DFT results

At the r2SCAN+rVV10 level, triclinic C10H12MnO4P (P-1) shows an E_above_hull of 284 meV/atom, a cohesive energy per atom of 4.78 eV atom⁻¹ and a calculated density of 1.71 g/cc.
According to r2SCAN+rVV10, CsAsCl4 (P21) has an E_above_hull of 58 meV/atom, a cohesive energy per atom of 2.91 eV atom⁻¹ and a calculated density of 3.07 g/cc.
At the r²SCAN level, monoclinic EuHfAs2O8 (C2) shows an E_above_hull of 69 meV/atom, a cohesive energy per atom of 5.45 eV atom⁻¹, a calculated density of 5.74 g/cc and an E_form (SOC) of -2.361 eV atom⁻¹.
At the r²SCAN level, orthorhombic PtHgMgO4 (Imma) shows an E_above_hull of 0.0 meV/atom, a cohesive energy per atom of 4.00 eV atom⁻¹, a calculated density of 9.19 g/cc and an E_form (SOC) of -1.273 eV atom⁻¹.
At the r2SCAN+U level, BiCo3O8 (P21) shows an E_above_hull of 189 meV/atom, a calculated density of 6.10 g/cc and an E_form (SOC) of -0.837 eV atom⁻¹.
At the r2SCAN+rVV10 level, monoclinic SnCu2Te2 (C2/c) shows an E_above_hull of 116 meV/atom, a cohesive energy per atom of 3.39 eV atom⁻¹, a calculated density of 6.41 g/cc and an E_form (SOC) of -0.032 eV atom⁻¹.
At the r2SCAN+rVV10 level, rhombohedral CdCa4Se5 (R-3m) shows an E_above_hull of 24 meV/atom, a cohesive energy per atom of 4.36 eV atom⁻¹ and a calculated density of 4.41 g/cc.
At the r²SCAN level, monoclinic VNpCdO6 (C2/c) shows an E_above_hull of 77 meV/atom, a cohesive energy per atom of 5.56 eV atom⁻¹, a calculated density of 6.43 g/cc and an E_form (SOC) of -2.545 eV atom⁻¹.